First-principles data

- Al1 Ni2 Zr2 (P4/mbm): r²SCAN ρ × λ (worst axis) 25.6 ×10⁻¹⁶ Ω m²
- RbScAu2Sb2 (P-3m1): r²SCAN+rVV10 Sc 3d partial density of states at the Fermi level per eV per Sc atom 0.72, Au 5d partial density of states at the Fermi level per eV per Au atom 0.059, Sb 5s partial density of states at the Fermi level per eV per Sb atom 0.011, Sb 5p partial density of states at the Fermi level per eV per Sb atom 0.21
- Co1 Fe1 V1 (I4mm): r²SCAN interband part of Im ε(ω) at a photon energy of 0.5 eV 40, interband part of Im ε(ω) at a photon energy of 0.75 eV 36, interband part of Im ε(ω) at a photon energy of 1 eV 25, interband part of Im ε(ω) at a photon energy of 1.25 eV 23, interband part of Im ε(ω) at a photon energy of 1.5 eV 23, interband part of Im ε(ω) at a photon energy of 2 eV 26
- zirconium pyroarsenate (ZrAs₂O₇) (C2/c): r²SCAN magnitude of C_Q(As) 76.0 MHz, highest NQR transition frequency for As 38.1 MHz